Task: estimate the PBEsol result for SrPtAg4 in P-6m2.
Answer: crystallographic density Dx 9.839 g/cm^3, mean distance to the closest neighbouring atom 2.838 Å, cell length a 5.539 Å, c 4.536 Å and avg. 1NN shell distance (Ag site) 2.773 Å

Task: estimate the r2SCAN result for Al₃PAs₂ in #139.
Answer: crystallographic density Dx 4.149 g/cm^3, mean distance to the closest neighbouring atom 2.548 Å, cell length a 3.667 Å, c 15.58 Å and average Al-site bond length (6 nearest neighbors) 2.595 Å

Task: estimate the r2SCAN+rVV10 result for YIr₃B in #221.
Answer: crystallographic density Dx 15.30 g/cm^3, energy relative to the most stable decomposition products 43 meV per atom, cohesive energy per atom 7.36 eV per atom and electronic density of states at the Fermi level N(EF) 0.46 per eV per atom

Task: estimate the r2SCAN+rVV10 result for AuTeSe₄ in #12 (remark: elastically unstable).
Answer: crystallographic density Dx 6.89 g/cm^3

Q: What does r2SCAN give for RbLuW₂O₈ in #164?
A: The crystallographic density Dx is 5.33 g/cm^3, the energy relative to the most stable decomposition products is 43 meV per atom and the cohesive energy per atom is 6.33 eV per atom.

Task: estimate the r2SCAN+rVV10 result for GaAl₃Sb₄ in #121.
Answer: crystallographic density Dx 4.56 g/cm^3, energy relative to the most stable decomposition products 2 meV per atom and cohesive energy per atom 3.40 eV per atom

Q: What does r2SCAN give for Cu₁₂AlGe₃ in #229?
A: The crystallographic density Dx is 8.483 g/cm^3, the mean distance to the closest neighbouring atom is 2.584 Å, the cell length a is 7.334 Å, the mean separation ⟨d⟩ between germanium and its 12 closest neighbors is 2.596 Å and the mean separation ⟨d⟩ between aluminum and its 12 closest neighbors is 2.582 Å.

Task: estimate the r2SCAN+rVV10 result for V₂OTe₂ in #139.
Answer: crystallographic density Dx 5.78 g/cm^3, energy relative to the most stable decomposition products 41 meV per atom, cohesive energy per atom 4.77 eV per atom and electronic density of states at the Fermi level N(EF) 0.48 per eV per atom

Q: What does r2SCAN give for Al₂Hf₃N₅ in #160?
A: The crystallographic density Dx is 9.73 g/cm^3, the energy relative to the most stable decomposition products is 65 meV per atom, the cohesive energy per atom is 6.76 eV per atom and the electronic density of states at the Fermi level N(EF) is 0.07 per eV per atom.

Q: What does r2SCAN+rVV10 give for non-crystalline SnO₂-GeO₂-In₂O₃ (molar ratio 67.4:29:3.6) (remark: a learned potential made the glass)?
A: The dens. is 6.023 g/cm^3, the E is 106.919 GPa, the mean cationic coordination number ⟨CN⟩ is 5.483, the mean bond distance is 2.014 Å and the formation energy per atom is -1.713 eV per atom.

Q: What does r2SCAN give for amorphous Co57B33Si10 (remark: a learned potential made the glass)?
A: The dens. is 7.378 g/cm^3, the average atomic coordination is 11.38, the mean bond distance is 2.319 Å and the formation energy per atom is -0.089 eV per atom.

Q: What does r2SCAN+rVV10 give for GaAl₄P₅ in #186 (without spin polarization)?
A: The crystallographic density Dx is 2.71 g/cm^3 and the cohesive energy per atom is 4.25 eV per atom.

Task: estimate the r2SCAN result for MnBe8Sn3Si4P16 in I-4.
Answer: crystallographic density Dx 3.15 g/cm^3, energy relative to the most stable decomposition products 62 meV per atom, cohesive energy per atom 3.97 eV per atom and electronic density of states at the Fermi level N(EF) 0.07 per eV per atom

Q: What does r2SCAN+rVV10 give for amorphous Y51Si32Zr17 oxide (remark: a learned potential made the glass)?
A: The dens. is 4.453 g/cm^3, the E is 102.042 GPa, the mean cationic coordination number ⟨CN⟩ is 5.750, the mean bond distance is 2.132 Å and the formation energy per atom is -3.549 eV per atom.

Q: What does r2SCAN give for CuIr3O8 in Cmmm?
A: The crystallographic density Dx is 10.19 g/cm^3, the cohesive energy per atom is 4.87 eV per atom and the electronic density of states at the Fermi level N(EF) is 0.521 per eV per atom.

Task: estimate the r2SCAN+rVV10 result for TlAuBr₃ in #36 (remark: elastically unstable).
Answer: crystallographic density Dx 6.76 g/cm^3